Calculated properties

We ran r2SCAN on ScPtSi₃ (Cmmm, No. 65) and found that its colour CIELAB (L*) is 75, its colour CIELAB (a*) is 4, its colour CIELAB (b*) is -2 and its colour CIELAB (C*) is 4. When Nb₄H₃S₈ (P6̄m2, No. 187) is calculated with r2SCAN+rVV10, the energy above hull is 6 meV/atom, the cohesive energy is 4.96 eV/atom and the density is 4.33 g/cm³. We ran DD-RSH-CAM with spin-orbit coupling on BaSi2-type barium digermanide and found that its calculated excess of the least direct gap over the band gap by DD-RSH-CAM is 0.12 eV. We ran r2SCAN+rVV10 on olivine-type Ca₂SnS₄ (600 K) and found that its cubic forces at classical thermal displacements percent of harmonic is 28, its four phonon percent of heat carrying phonons scattering is 15 and its tunnelling percent of conductivity is 17. We ran PBEsol on Nd₁₀OSe₁₄ (I4₁/acd, No. 142) and found that its energy of formation is -2.0 eV/atom. We ran r2SCAN on Zr₄MoNi (F4̄3m, No. 216) and found that its mean Bader basin volume (Zr) is 17.8 Å³, its mean Bader basin volume (Mo) is 25.7 Å³ and its mean Bader basin volume (Ni) is 22.4 Å³. When VReP₂ (P3̄m1, No. 164) is calculated with PBEsol, the elastic constant C13 is 180.0 GPa, the elastic constant C33 is 460.7 GPa, the elastic constant C44 is 238.0 GPa, the Drude plasma energy (mean over directions) is 4.775 eV, the Drude plasma energy (in the basal plane) is 4.601 eV and the Drude plasma energy (along c) is 5.104 eV. When a film of a-Y₀.₆Si₀.₄O₁.₇ on 4H-SiC is calculated with r2SCAN with hybrid band edges (remark: a learned potential made the glass), the hole barrier is 2.441 eV.